{"compound": "GeAs2Te4", "space_group": "#166", "system": "2D sheet, 2-layer", "method": "rVV10", "cleavage energy [J/m²]": 0.46}
{"compound": "AuCoF6", "space_group": "#2", "system": "2D sheet, 2-layer", "method": "rVV10", "cleavage energy [J/m²]": 0.39}
{"compound": "matlockite-type bismuth oxychloride", "system": "2D sheet, 2-layer", "method": "r2SCAN+D3(BJ)", "cleavage energy [J/m²]": 0.44}
{"compound": "NbS2H", "space_group": "#160", "system": "2D sheet, 4-layer", "method": "HSE06+D3", "cleavage energy [J/m²]": 0.35}
{"compound": "NbSn2S6", "space_group": "#162", "system": "2D sheet, 2-layer", "method": "rVV10", "cleavage energy [J/m²]": 0.27}
{"compound": "ZrF4", "space_group": "Ccce", "system": "sheet, 1 layer", "method": "HSE06+D3", "cleavage energy [J/m²]": 0.20}
{"compound": "W2O3I4", "space_group": "C2/m", "system": "sheet, 1 layer", "method": "r2SCAN+rVV10", "cleavage energy [J/m²]": 0.26}
{"compound": "Lu2CAt2", "space_group": "#164", "system": "2D sheet, 2-layer", "method": "HSE06+D3", "cleavage energy [J/m²]": 0.24}